Calculated properties

With r2SCAN+U, we obtain for barium yttrium chromium oxide (Ba2YCr3O7) in No. 47 (600 K) a 50% thermal conductivity accumulation frequency of 80 cm^-1 and a 90% thermal conductivity accumulation frequency of 366 cm^-1.
With r²SCAN, we obtain for intermetallic Zn3InGa3 in No. 194 an E_f of 0.09 eV/atom.
With r2SCAN+rVV10 shifted to the HSE06 gap, we obtain for C13H9CoNO5 in No. 74 a direct absorption edge (α = 1 μm⁻¹) of 3.24 eV, a calculated absorption onset relative to the band gap of 0.09 eV, a direct absorption edge (α = 10 μm⁻¹) of 3.65 eV, an α_dir(589 nm) of 0.00 per μm and an ideal solar cell efficiency for a 0.5 μm thick absorber with direct absorption only of 2.6 %.
Calculations on lanthanum nickel silver germanide (La2Ni4AgGe3) in No. 115 with r²SCAN yield a mean Bader basin volume V_Bader of La of 20.7 Å^3, a mean Bader basin volume V_Bader of Ni of 14.8 Å^3, a mean Bader basin volume V_Bader of Ag of 18.3 Å^3 and a mean Bader basin volume V_Bader of Ge of 18.5 Å^3.
With HSE, we obtain for a vacant tellurium site in CdAlSbTe in No. 160 (remark: further charges may be stable) a charge-state transition level (0/2+) referenced to the VBM of 0.48 eV, a charge-state transition level (0/2+) under the CBM of 1.29 eV, a charge-state transition level (2-/0) referenced to the VBM of 1.43 eV and a charge-state transition level (2-/0) under the CBM of 0.35 eV.
Calculations on GaAlSi2As2 in No. 156 with r2SCAN+rVV10 yield a ρ of 3.85 g cm⁻³, an energy above the convex hull of competing phases of 35 meV/atom and a cohesive energy per atom of 4.07 eV/atom.
Calculations on barium strontium sulfide (BaSr3S4) in No. 123 with r2SCAN+rVV10 yield a max. phonon frequency of 291 cm^-1, a highest long-wavelength LO phonon frequency ωLO of 291 cm^-1, a DOS-weighted average phonon frequency ωav of 153 cm^-1, a Debye temperature from the first moment of the phonon density of states of 293 K, a width of the largest phonon bandgap of 0 cm^-1 and a phonon zero-point energy EZP of 28.4 meV/atom.
Calculations on 3C-silicon carbide in No. 216 with r²SCAN yield a ρ of 3.22 g cm⁻³, an energy above the convex hull of competing phases of -299 meV/atom and a cohesive energy per atom of 6.44 eV/atom. Measurements on SiC (F-43m) find a density of 3.17 g/cm³ (zincblende, 300 K) and a cohesive energy of 6.15 eV per atom (zincblende).
Calculations on C22H16N2O14 in P-1 with r2SCAN+rVV10 yield a C11 of 26.6 GPa, a C12 of 18.1 GPa, a C13 of 7.4 GPa, a C22 of 31.5 GPa, a C23 of 18.9 GPa and a C33 of 53.8 GPa.
With r²SCAN, we obtain for Zr on BeTe(110) an interfacial energy of -0.161 J m-2.
With r2SCAN+rVV10, we obtain for amorphous Sb38Ge7Te55 (remark: a learned potential made the glass) a mass density of 5.856 g cm⁻³, a Young's modulus of elasticity of 22.951 GPa, a mean coordination number ⟨r⟩ of 2.720, a mean bond length of 2.871 Å and a formation energy per atom (E_form) of 0.019 eV/atom.
Calculations on potassium scandium sulfide (KScS2) in No. 164 with HSE yield a lowest optical-branch frequency at the BZ center (negative for an imaginary mode) of 96.45 cm^-1.